Calculations on ordered Cs0.75Rb0.25Cl (Cmmm) with r²SCAN yield a volume of the unit cell of 660.9 Å³ and a number of atoms in the cell of 16.

With PET-OMat-S (machine-learned potential), we obtain for VZrC2 (P-6m2) a conventional cell volume of 52.44 Å³ and a number of atoms in the cell of 4.

With r²SCAN, we obtain for Sn7Se5Te2 (R-3m) a unit cell volume (hexagonal axes) of 1200 Å³ and a number of formula units Z of 3.

With r2SCAN0, we obtain for Yb (Fm-3m) a cell volume V of 173.7 Å³, a number of atoms in the cell of 4 and a volume per atom of 43.42 Å³.

Calculations on La3Ni2Si2 (Immm) with r²SCAN yield a cell volume (14 atoms) of 323.5 Å³.

Calculations on SrLaTaO5 (C2/m) with r2SCAN+rVV10 yield a unit cell volume (32 atoms) of 431.7 Å³ and a volume per atom of 13.49 Å³.

Calculations on WFe15P64 (P1) with r2SCANh yield a cell volume V of 1133 Å³ and a number of atoms in the cell of 80.

Calculations on RhNiZn2 (Fm-3m) with vdW-DF3-opt2 yield a unit-cell volume of 199.5 Å³, a number of atoms in the cell of 16 and a volume per atom of 12.47 Å³.